Au3InBiSb (space group Cmme), 2 + 2 superlattice by r2SCAN => mean distance from Bi to its 6 nearest neighbours 2.919 Å